Calculated properties

Calculations on beta-cristobalite-type germania (I-42d) with DFT-PBEsol (remark: doubtful: two programs disagree under PBEsol) yield a cell volume V (12 atoms) of 193.4 Å³.
With DFT-HSE06, we obtain for Fe2IrZn (P4/mmm) a cell volume V of 53.09 Å³ and a number of formula units Z of 1.
With DFT-r2SCAN, we obtain for indium antimonide a cell volume V (8 atoms) of 282.1 Å³.
Calculations on ordered Al0.5In0.5As (P4/mmm) with SevenNet-l3i5 (machine-learned potential) yield a cell volume V of 87.47 Å³ and a number of atoms in the cell of 4.
With DFT-r2SCAN, we obtain for AgMn4Se8 (F-43m) a cell volume V of 1165 Å³ and a number of atoms in the cell of 52.
Calculations on Pd2Te2SeS (Pm) with DFT-PBEsol yield a cell volume V (6 atoms) of 123.8 Å³.
Calculations on Cs3HoO3 (C2/m) with DFT-r2SCAN yield a cell volume V of 751.0 Å³ and a number of atoms in the cell of 28.
Calculations on ScAl3O6 (R3) with MACE-MPA-0 (machine-learned potential) yield a cell volume V (hexagonal axes, Z = 3) of 283.4 Å³.
Calculations on SrGeP2 (I-42d) with DFT-r2SCAN yield a cell volume V (Z = 4) of 388.8 Å³.
With r²SCAN+rVV10, we obtain for Nd2BiN2 (I4/mmm) a cell volume V (Z = 2) of 233.1 Å³.
With DFT (LDA), we obtain for K2LiAs (Cmcm) a cell volume V (Z = 4) of 446.2 Å³.
Calculations on Sr3Ho4O9 (R3) with DFT-r2SCAN yield a cell volume V (hexagonal axes) of 762.7 Å³, a number of formula units Z of 3 and a volume per atom of 15.89 Å³.
With r²SCAN+rVV10, we obtain for TlPb2Cl2F5 (C2/m) a cell volume V (20 atoms) of 406.4 Å³.
Calculations on TiSnO4 (I41md) with r²SCAN+D3(BJ) yield a cell volume V (Z = 4) of 268.5 Å³ and a volume per atom of 11.19 Å³.
With r²SCAN+rVV10, we obtain for UNbO4Cl2 (P21/m) a cell volume V (Z = 2) of 277.4 Å³ and a volume per atom of 17.34 Å³.
With DFT-r2SCAN, we obtain for Ir6Sn5Bi (P31m) a cell volume V of 239.8 Å³ and a number of atoms in the cell of 12.
Calculations on InCuHfS3 (P21/m) with DFT-PBEsol yield a cell volume V of 249.7 Å³, a number of atoms in the cell of 12 and a volume per atom of 20.81 Å³.
Calculations on LaCu4Si2 (Cmmm) with DFT-r2SCAN yield a cell volume V (Z = 2) of 217.0 Å³.
Calculations on CaLaRu4P4 (Cmmm) with DFT-PBEsol (remark: doubtful: it relaxed to a cell whose proportions differ from the given one's by over 8%) yield a cell volume V of 324.1 Å³ and a number of formula units Z of 2.
Calculations on B27 titanium monosilicide with vdW-DF-cx yield a cell volume V of 117.1 Å³, a number of atoms in the cell of 8 and a volume per atom of 14.64 Å³.
With SCAN+rVV10, we obtain for HSbTe2 (C2/m) a cell volume V of 454.7 Å³ and a number of formula units Z of 4.
Calculations on strontium pyrovanadate (C2/m) with DFT-r2SCAN yield a cell volume V (Z = 2) of 361.7 Å³.
With DFT-r2SCAN, we obtain for TaOsSb (F-43m) a cell volume V of 237.6 Å³, a number of atoms in the cell of 12 and a volume per atom of 19.80 Å³.
Calculations on SnC3 (P-4m2) with BLYP yield a cell volume V of 44.73 Å³ and a number of atoms in the cell of 4.